Simulation summary

At the HSE06 + SOC level, electrons in β-SnSe (space group Cmcm) shows a Seebeck coefficient at 300 K (doping 1e+18 per cm³) of -378 μV/K, a Seebeck coefficient at 300 K (doping 1e+19 per cm³) of -189 μV/K and a Seebeck coefficient at 300 K (doping 1e+20 per cm³) of -57 μV/K.
At the r2SCAN+rVV10 level, a Ti<sub>2</sub>O(01-11)/CuGaTe<sub>2</sub>(103) junction shows a shortest distance across of 2.51 Å and an interface dipole of -0.806 eV.